{"compound": "Y3CuS2", "space_group": "Immm", "method": "DFT (r2SCAN)", "energy above hull [meV/atom]": 62, "cohesive energy [eV/atom]": 5.25, "states at Fermi level [per eV per atom]": 0.70, "unenhanced Sommerfeld coefficient [mJ/(mol K²)]": 9.90, "density [g/cm³]": 4.99}
{"compound": "SrAlTaO5", "space_group": "C2/c, #15", "method": "DFT (r2SCAN)", "isochoric heat capacity (50 K) [J/(mol K)]": 24.0, "isochoric heat capacity (100 K) [J/(mol K)]": 60.8, "isochoric heat capacity (200 K) [J/(mol K)]": 115.2, "isochoric heat capacity (298 K) [J/(mol K)]": 147.2, "isochoric heat capacity (600 K) [J/(mol K)]": 182.4, "isochoric heat capacity (1000 K) [J/(mol K)]": 192.8}